{"compound": "ordered CdS0.75Se0.25", "space_group": "P3m1, No. 156", "method": "PBE", "cell volume V [Å³]": 215.4, "number of atoms in the cell": 8}
{"compound": "Mo4SSe7", "space_group": "Cm", "method": "PBE+D3(BJ)", "cell volume V [Å³]": 466.4, "number of atoms in the cell": 24}
{"compound": "Sn5C3Ge2", "space_group": "P3m1, No. 156", "method": "PBE", "cell volume V [Å³]": 213.2, "number of atoms in the cell": 10}
{"compound": "InAl3O6", "space_group": "C2/m, No. 12", "method": "r2SCAN", "cell volume V [Å³]": 214.6, "number of formula units Z": 2, "volume per atom [Å³]": 10.73}
{"compound": "In2ScAlN4", "space_group": "Cm, No. 8", "method": "PET-OMat-S (machine-learned potential)", "cell volume V [Å³]": 227.8, "number of formula units Z": 2}
{"compound": "V2Te9", "space_group": "C2/c, No. 15", "method": "r2SCAN+rVV10", "cell volume V [Å³]": 1392, "number of formula units Z": 4}
{"compound": "ordered Zr0.5Ti0.5", "space_group": "Pm-3m, No. 221", "method": "EAM (force field)", "cell volume V (2 atoms) [Å³]": 40.30}
{"compound": "In2TiO5", "space_group": "Imm2", "method": "PBE", "cell volume V (16 atoms) [Å³]": 223.4}
{"compound": "Sc3Te4", "space_group": "R3m, No. 160", "method": "r2SCAN+rVV10", "cell volume V (hexagonal axes, Z = 3) [Å³]": 603.3}
{"compound": "SrCd2Sb2", "space_group": "P-3m1, No. 164", "method": "revPBE+D3", "cell volume V (Z = 1) [Å³]": 146.5}
{"compound": "FeAg", "space_group": "P4/mmm, No. 123", "method": "PBE", "cell volume V (2 atoms) [Å³]": 30.48, "volume per atom [Å³]": 15.24}
{"compound": "HgHfF6", "space_group": "R-3, No. 148", "method": "r2SCAN", "remark": "doubtful: it relaxed to a cell whose proportions differ from the given one's by over 8%", "cell volume V (hexagonal axes, Z = 3) [Å³]": 390.1}
{"compound": "Mg4CdO5", "space_group": "Immm, No. 71", "method": "LDA", "cell volume V [Å³]": 197.2, "number of formula units Z": 2}
{"compound": "ScAlN2", "space_group": "P3m1, No. 156", "method": "revTPSS", "cell volume V [Å³]": 50.07, "number of formula units Z": 1}
{"compound": "Tl2SeCl4Br2", "space_group": "I4/mmm, No. 139", "method": "PET-OMat-S (machine-learned potential)", "cell volume V [Å³]": 549.7, "number of formula units Z": 2, "volume per atom [Å³]": 30.54}
{"compound": "Pt5AgSi", "space_group": "P4/mmm, No. 123", "method": "r2SCAN", "cell volume V [Å³]": 109.4, "number of atoms in the cell": 7}
{"compound": "Co2AlSi2", "space_group": "P-3m1", "method": "r2SCAN", "cell volume V [Å³]": 60.17, "number of formula units Z": 1}
{"compound": "Cs2BaSnBr5Cl", "space_group": "Amm2", "method": "PBEsol", "cell volume V (20 atoms) [Å³]": 854.0}
{"compound": "CaY2O4", "space_group": "Pnma, No. 62", "method": "r2SCAN", "cell volume V [Å³]": 385.8, "number of formula units Z": 4}
{"compound": "PbSn3Se4", "space_group": "Cmmm, No. 65", "method": "r2SCAN", "cell volume V [Å³]": 443.9, "number of atoms in the cell": 16, "volume per atom [Å³]": 27.74}
{"compound": "PdAu", "space_group": "P-6m2, No. 187", "method": "EAM (force field)", "cell volume V [Å³]": 31.80, "number of formula units Z": 1}
{"compound": "LaBiAl2O6", "space_group": "R3, No. 146", "method": "HSE06", "cell volume V (hexagonal axes, Z = 3) [Å³]": 326.7}
{"compound": "cubic FeS2", "method": "PBE", "cell volume V (Z = 4) [Å³]": 157.8}
{"compound": "Y3TaO7", "space_group": "C2221", "method": "PBEsol", "cell volume V (44 atoms) [Å³]": 576.5, "volume per atom [Å³]": 13.10}